At the hybrid DFT (HSE06) level, Ga3 In3 P4 Sb2 in Cm, #8 (remark: doubtful: it includes the strain energy of another functional's geometry) shows a ΔE_mix vs. Cm Ga3P2Sb and Cm In3P2Sb of 7.621 meV atom⁻¹.